crystal, space group, functional, result
rhombohedral Ga3Al5PAs7, #160, PBEsol, conventional cell volume (hexagonal axes) 1081 Å³; number of formula units Z 3
monoclinic Pd6Cu2Ge, #12, r2SCAN+SOC, conventional cell volume (18 atoms) 254.9 Å³
monoclinic SrY2Sc7As2S8, #12, r2SCAN, conventional cell volume (Z = 2) 790.4 Å³
HfOSe, P213, r2SCAN, conventional cell volume 195.0 Å³; number of formula units Z 4
rock-salt RbCl, -, PBE, conventional cell volume 300.3 Å³; number of formula units Z 4
hexagonal PdNiAs, #189, LDA, conventional cell volume (Z = 3) 119.0 Å³
tetragonal LaCuP2, #119, r2SCAN-L, conventional cell volume 155.3 Å³; number of atoms in the cell 8; volume per atom 19.41 Å³
cubic TaHfWMo, #216, AM05, conventional cell volume (16 atoms) 271.6 Å³
FeCoPtRh, Pmmm, SevenNet-0 (machine-learned potential), conventional cell volume 52.71 Å³; number of formula units Z 1
trigonal Sn3Ge2Si7, #156, PBEsol, conventional cell volume (12 atoms) 285.7 Å³
cubic Cs2NaAlCl6, #225, LDA, conventional cell volume (40 atoms) 993.0 Å³; volume per atom 24.82 Å³
Sn3Ge8Si, P3m1, GFN1-xTB (tight binding), conventional cell volume 310.3 Å³; number of atoms in the cell 12